- Cd4SnSiO8 (space group P2/m): OFR2 cell volume 165.9 Å³, number of formula units Z 1
- WMo3N4 (space group P2/m): DFT (PBE) cell volume (8 atoms) 80.78 Å³
- NaInS₂ (space group I4̄2d): DFT (PBEsol) unit-cell volume 416.8 Å³, number of formula units Z 4
- B2AlAsSb2 (space group P3m1): DFT-LDA unit cell volume 116.5 Å³, number of formula units Z 1
- Cd2Hg3S2Te3 (space group Cm): PET-OMAD-S+D3(BJ) (machine-learned potential) unit-cell volume 584.3 Å³, number of formula units Z 2
- ordered Mg₀.₉₃₇₅Zn₀.₀₆₂₅O (space group P4/mmm): r2SCAN meta-GGA volume of the conventional unit cell (32 atoms) 298.2 Å³
- V₃Si (space group P4₂/n): r2SCAN meta-GGA unit cell volume (Z = 8) 427.2 Å³
- Hf₄Ni₃Zn (space group P4/mmm): r2SCAN+rVV10 volume of the unit cell (8 atoms) 128.6 Å³